First-principles data

monoclinic K₄ZnOS₂ (P2₁/c, monoclinic) | HSE06 hybrid DFT | volume: 24.7 Å3/atom
La2RhPd (Amm2) | r2SCAN meta-GGA | compression modulus: 76 GPa